| crystal | symmetry | system | method | result | lab value |
|---|---|---|---|---|---|
| CoAsP | P21 | - | r2SCAN | bulk over shear modulus 1.32; longitudinal sound speed 6.98 km/s; transverse sound speed 4.29 km/s; mean sound speed 4.73 km/s; Debye temperature 583 K; minimum lattice thermal conductivity 1.5 W/(m K) | - |
| Ba3Pt8Tl | R3m | (10-11) surface | r2SCAN | surface energy 1.03 J/m2 | - |
| Ca3LaCr2Ti2O12 | P1 | - | r2SCAN+U | mean Bader charge (Ca) 1.61 e; mean Bader charge (La) 2.14 e; mean Bader charge (Cr) 1.99 e; mean Bader charge (Ti) 2.36 e; mean Bader charge (O) -1.30 e | - |
| hexagonal TaS2(0001) deposited on monoclinic Zn2V2O7(110) | - | - | r2SCAN+rVV10 | shortest distance across 2.98 Å; interface dipole -0.131 eV | - |
| ordered Ba0.25Sr0.75InP | I4mm | - | r2SCAN | lattice constant a 6.236 Å; lattice constant c 18.61 Å; density 4.514 g/cm³; mean distance to the nearest neighbour 2.675 Å; mean distance from P to its nearest neighbour 2.459 Å | - |
| SrIr2Al5 | Immm | - | r2SCAN | shear modulus 44.6 GPa; Young's modulus 109 GPa; Poisson ratio 0.22; density 6.63 g/cm³; hydrostatic bulk modulus 61.6 GPa; universal anisotropy index 0.43 | - |
| Na3PuTi2Te6 | C2/m | - | r2SCAN+rVV10 | mean Bader charge (Na) 0.85 e; mean Bader charge (Pu) 1.54 e; mean Bader charge (Ti) 1.48 e; mean Bader charge (Te) -1.17 e | - |
| La3Bi2S | P-3m1 | - | MACE-MPA-0 (machine-learned potential) | shear modulus (Hill average) 27.43 GPa; Young's modulus (Hill average) 69.69 GPa; elastic constant C11 82.14 GPa; elastic constant C12 30.67 GPa; elastic constant C13 38.33 GPa; elastic constant C33 76.57 GPa | - |
| Ti4Pd3Zn2 | P-3m1 | - | r2SCAN | magnetisation 0.14 T; spin polarisation at Fermi level 1 % | - |
| LiLa2CuO2S2 | P-4m2 | - | r2SCAN | energy above hull 0.0 meV/atom; cohesive energy 5.62 eV/atom; density 5.39 g/cm³ | - |
| La4SnPSe2 | P2/m | - | r2SCAN+rVV10 | states at the Fermi level 0.32 per eV per atom | - |
| Ag6Zn6Ga | P6/mmm | - | r2SCAN | resistivity times mean free path along worst axis 15.3 ×10⁻¹⁶ Ω m² | - |
| monobasic potassium phosphate (KH2PO4) | P-1 | - | r2SCAN | bulk over shear modulus 1.91; longitudinal sound speed 4.57 km/s; transverse sound speed 2.54 km/s; mean sound speed 2.82 km/s; Debye temperature 366 K; minimum lattice thermal conductivity 1.0 W/(m K) | KH2PO4 (I-42d): longitudinal speed of sound 5.5 km/s, Debye temperature 237 K (from elastic constants) |
| CdS | R3m | at 300 K | r2SCAN+rVV10 | frequency below which heat is carried (50%) 38 cm-1; frequency below which heat is carried (90%) 75 cm-1 | - |
| LaPtI | P-3m1 | +2.25% equibiaxial strain in (0001), other strain components zero | HSE06+D3 | lowest optical phonon at the zone centre (negative if imaginary) 38.26 cm⁻¹ | - |
| TlLu2F7 | Cmmm | - | HSE06 | calculated least direct gap 6.83 eV; calculated band gap with spin-orbit coupling 6.26 eV; calculated least direct gap with spin-orbit coupling 6.56 eV | - |